First-principles data

According to r2SCAN+rVV10, K₂PuSbS₄ (space group P2/m) has a net magnetic moment μ of 0.00 Bohr magnetons per atom. According to r2SCAN+rVV10, CsTlTcCl6 (space group P-31c) has a net magnetic moment μ of 0.00 Bohr magnetons per atom. At the r2SCAN+SOC level, Mn₇Pd (space group Im3̄m) shows a net magnetic moment μ of 3.51 Bohr magnetons per atom. At the vdW-DF3-opt2 level, Mg₃B₄H₂ (space group P3̄m1) shows a net magnetic moment μ of 0.00 Bohr magnetons per atom.